La6Bi3SbTe2 in C2/m; r2SCAN+rVV10; (ρλ)_max (worst transport axis): 30.9 ×10⁻¹⁶ Ω m²
PuAgCd in P-6m2; DFT (r2SCAN); R at λ = 450 nm: 57 %; R at λ = 550 nm: 56 %; R at λ = 633 nm: 57 %; R at λ = 650 nm: 57 %
BaZnP2O7 in P-1, vacancy on the Ba sublattice; r2SCAN with HSE06 band edges (remark: further charges may be stable); number of unpaired electrons in the +1 charge state: 1; number of unpaired electrons in the 0 charge state: 0.00; number of unpaired electrons in the -1 charge state: 1; number of unpaired electrons in the -2 charge state: 0.00
NiMnTeO6 in P42nm; r2SCAN+U; n(Ni 3d) per atom summed over filled states: 8.1; band center ε_3d − E_VBM of occupied Ni states: -2.49 eV; n(Mn 3d) per atom summed over filled states: 4.8; band center ε_3d − E_VBM of occupied Mn states: -4.41 eV; n(Te 5s) per atom summed over filled states: 0.7; band center ε_5s − E_VBM of occupied Te states: -10.36 eV
CaSiN2 in Pbca, interstitial N; r2SCAN with HSE06 band edges (remark: further charges may be stable); zero-phonon line for electron capture in charge state 0: 2.79 eV; Franck–Condon shift for electron capture at charge 0: 1.01 eV; average vibrational quantum for electron capture by a centre of charge 0: 93 meV; lower bound on the electron–phonon coupling strength (Huang–Rhys S) for electron capture at defect charge 0: 10.9; classical barrier height Eb for radiationless electron capture at defect charge 0: 0.78 eV; free-to-bound emission peak (radiative electron capture, initial q = 0): 1.77 eV
trigonal HfSe2(0001) deposited on SiO2(101) (P4_12_12); r2SCAN+rVV10 with HSE06 band edges; VBM of HfSe2 relative to SiO2: 4.05 eV; CBM of HfSe2 relative to SiO2: -2.51 eV
FrPmSe2 in R-3m; hybrid DFT (HSE06) (remark: 4f levels left out); calculated minimum vertical gap between the valence and conduction bands: 3.11 eV; calculated energy gap including spin-orbit interaction: 2.39 eV; calculated Eg^dir (with SOC): 2.92 eV
La2PtPd in Pmc2_1; PET-OMat-S (machine-learned potential); enthalpy of formation: -1.00 eV per atom
Ag2ZnZr2F14 in C2/m; DFT (r2SCAN); Zn quadrupolar coupling magnitude: 4.53 MHz; highest Zn NQR frequency: 1.24 MHz
ScTi2Zn3 in P4/mmm; DFT (r2SCAN); net spin moment: 0.00 Bohr magnetons per atom
Sn6Si3C in I-4m2, at 2 GPa; LAK (remark: doubtful); electronic density of states near the Fermi level (within about 0.2 eV): 0.182 states/eV per atom
MnPt5 in P4/mmm; DFT (r2SCAN); ⟨V_Bader⟩(Mn): 9.9 Å³; ⟨V_Bader⟩(Pt): 16.1 Å³
Cd3Sn3BiAs2Sb3 in Cm; hybrid DFT (HSE06); enthalpy of formation: -0.07 eV per atom
Sr7CaMn2Fe6O24 in Amm2; r2SCAN+U; Mn quadrupolar coupling magnitude: 9.65 MHz; highest Mn NQR frequency: 2.89 MHz
rutile MnO2, start: r²SCAN; G0W0@r2SCAN; energy separation between spin-up and spin-down conduction band edges from one-shot GW on r2SCAN: 0.00 eV; spin splitting ΔE_VBM (G₀W₀/r²SCAN): 0.00 eV
Y2RhIr3 in R-3m; DFT (r2SCAN); K0: 202 GPa
baddeleyite-type HfO2; DFT (r2SCAN); electron effective mass at 12° from the normal to the bc plane: 1.1 mₑ; electron effective mass along b: 1.3 mₑ; conduction-band effective mass at 12° from the c axis: 5.2 mₑ
keatite (SiO2), n-type carriers; HSE06 + spin-orbit coupling; Seebeck coefficient S at T = 600 K and doping concentration 1e+18 cm⁻³: -499 μV/K; Seebeck coefficient S at T = 600 K and doping concentration 1e+19 cm⁻³: -303 μV/K; Seebeck coefficient S at T = 600 K and doping concentration 1e+20 cm⁻³: -129 μV/K
Si2Te in Cmcm; r2SCAN+U+rVV10; exfoliation energy normalised by in-plane area: 20.3 meV/Å²; exfoliation energy excluding the vdW contribution: 5.64 meV/Å²
Mg2RuGe2 in C2/m; DFT (r2SCAN); Ru 4d partial density of states at the Fermi level per eV per Ru atom: 0.90; Ge 4s partial density of states at the Fermi level per eV per Ge atom: 0.036; Ge 4p partial density of states at the Fermi level per eV per Ge atom: 0.38
SrAgI2Br in C2; DFT (r2SCAN); electron effective mass m*: 0.29 mₑ
FeRh4Cu in P4/mmm; DFT (r2SCAN); electric field gradient Vzz at Fe: -2.65 ×10²¹ V/m²; EFG asymmetry (Fe): 0.00; electric field gradient Vzz at Cu: 0.41 ×10²¹ V/m²; EFG asymmetry (Cu): 0.00; Cu quadrupolar coupling magnitude: 2.20 MHz; highest Cu NQR frequency: 1.10 MHz
BaZn2Sb2, (100) film, about 13 Å thick (on the ordered crystal's own axes), with Cu for the outermost Zn; DFT-PBEsol (remark: doubtful); electronic density of states near the Fermi level (within about 0.2 eV): 0.275 states/eV per atom
Sr4PtBi2 in I-42d, temperature: 900, bands: hse06, carriers: electrons, doping: 19; r2SCAN's bands fitted to HSE06's (with spin-orbit coupling); HSE06+SOC band gap of the bands used: 0.63 eV
PtAg4 in R-3m; DFT (r2SCAN); real part ε1 of the complex permittivity for 633 nm light: -13; absorptive part ε2 of the complex permittivity for 633 nm light: 6.8
barite-type BaBeF4, n-type carriers; HSE06 + spin-orbit coupling; Seebeck coefficient S at T = 300 K and doping concentration 1e+18 cm⁻³: -410 μV/K; Seebeck coefficient S at T = 300 K and doping concentration 1e+19 cm⁻³: -219 μV/K; Seebeck coefficient S at T = 300 K and doping concentration 1e+20 cm⁻³: -72 μV/K
C12H6Li2O4 in P2_1/c, Cl incorporated on the O sublattice, defect on 4e at 0.08, 0.04, 0.69, at the chemical potentials of the phases the host would decompose to; r2SCAN+rVV10 with HSE06 band edges (remark: further charges may be stable); formation energy ΔEf with the Fermi level at the center of the bandgap: 2.59 eV
Y2ScIn2 in P4/mbm; DFT (r2SCAN); Y 4d partial density of states at the Fermi level per eV per Y atom: 0.88; Sc 3d partial density of states at the Fermi level per eV per Sc atom: 0.93; In 5s partial density of states at the Fermi level per eV per In atom: 0.004; In 5p partial density of states at the Fermi level per eV per In atom: 0.26
hcp Ag in P6_3/mmc; HSE12; calculated band gap: 0.00 eV [measured: Ag (Fm-3m): band gap 0 eV (a metal, no gap)]
Sc3GaO6 in R-3, Mg on Sc's site; r2SCAN with HSE06 band edges (remark: further charges may be stable); full width at half maximum of the emission band at 300 K for electron capture at charge 0: 0.67 eV
MgNi6P4 in P-6m2; DFT (r2SCAN); (ρλ)_max (worst transport axis): 18.0 ×10⁻¹⁶ Ω m²
CoPdSi(10-10) surface in P-62m; DFT (r2SCAN); work function: 4.74 eV